At the HSE06 level, Y(SeO3)F in P2_1/m shows a conventional cell volume of 201.2 Å³, a number of atoms in the cell of 12 and a volume per atom of 16.77 Å³. At the EAM (force field) level, Au (gold) in I4/mmm shows a volume of the unit cell of 34.45 Å³, a number of atoms in the cell of 2 and a volume per atom of 17.23 Å³. According to r²SCAN, Ti2Zn intermetallic in P-62m has a volume of the conventional unit cell (6 atoms) of 96.62 Å³. At the PET-OMat-S (machine-learned potential) level, Zr3TaW8 intermetallic in P3m1 shows a cell volume of 221.2 Å³ and a number of formula units Z of 1. According to MEAM (force field), Si3C in Fmm2 (remark: doubtful: it relaxed to a cell whose proportions differ from the given one's by over 8%) has a conventional cell volume of 257.8 Å³ and a number of formula units Z of 4. At the LDA level, Ca3Cd2AsP3 in Cm shows a cell volume (18 atoms) of 385.8 Å³. At the r²SCAN+U level, Pr2MnZrO6 (praseodymium manganese zirconium oxide) in P2_1/c shows a cell volume (Z = 2) of 272.0 Å³. According to r²SCAN, EuOs2Si2 (europium osmium silicide) in I4/mmm has a volume of the conventional unit cell (10 atoms) of 174.0 Å³ and a volume per atom of 17.40 Å³. At the PBEsol level, Rb2TiBr4I2 in C2/m shows a unit cell volume (Z = 2) of 616.9 Å³. According to PBEsol, La2Ir3Hg intermetallic in R-3m has a cell volume V (hexagonal axes, Z = 3) of 353.3 Å³. At the HSE06 level, BeCdSn2Sb4 (beryllium cadmium tin antimonide) in I-42m shows a unit cell volume of 497.4 Å³ and a number of formula units Z of 2. According to PBEsol, Mg2SeTe in I-42d has a unit-cell volume of 472.6 Å³ and a number of atoms in the cell of 16. According to HISS, HfIr3 intermetallic in Pm-3m has a unit cell volume of 60.19 Å³ and a number of atoms in the cell of 4. At the r²SCAN level, La2Rh3IrGe4 (lanthanum rhodium iridium germanide) in P-4m2 shows a cell volume of 187.0 Å³ and a number of atoms in the cell of 10. According to PET-OMat-S (machine-learned potential), Zr6AuSn in Pm-3 has a unit cell volume (8 atoms) of 173.0 Å³. According to r²SCAN, NaTlTaF7 (sodium thallium tantalum fluoride) in Cmcm has a unit cell volume of 618.8 Å³ and a number of atoms in the cell of 40. At the HSE06+D3 level, skutterudite CeFe4P12 shows a volume of the conventional unit cell (Z = 2) of 443.0 Å³. At the PBEsol level, Cs2TiPCl in P-6m2 shows a cell volume of 178.9 Å³ and a number of formula units Z of 1. At the GFN1-xTB (tight binding) level, TaSi5C6 in R3 shows a cell volume (hexagonal axes, Z = 3) of 424.5 Å³ and a volume per atom of 11.79 Å³. According to r²SCAN+U, Cu2NiWO5 (copper nickel tungsten oxide) in P2_1/m has a unit cell volume (18 atoms) of 243.5 Å³ and a volume per atom of 13.53 Å³. At the PET-OMAD-S (machine-learned potential) level, LiScPdSn intermetallic in F-43m shows a volume of the unit cell of 268.2 Å³, a number of atoms in the cell of 16 and a volume per atom of 16.77 Å³. According to optB88-vdW, Pd2AuAl3 intermetallic in P4/mmm has a unit cell volume of 90.89 Å³, a number of atoms in the cell of 6 and a volume per atom of 15.15 Å³. At the vdW-DF level, Cs2GaH4F in P4/mmm shows a conventional cell volume (8 atoms) of 174.2 Å³ and a volume per atom of 21.77 Å³. According to r²SCAN+rVV10, TiAl3-type Pd3In in I4/mmm has a unit cell volume (Z = 2) of 126.1 Å³.